Calculated properties

With r2SCAN+rVV10, we obtain for the (01-18) surface plane of AsGaTeZn in R3m, no. 160 a surface energy of 0.59 J/m2.

With r2SCAN+rVV10, we obtain for the (001) surface of TlCu2AsS4 in I-42m (remark: may be polar) a surface energy of 0.36 J/m2.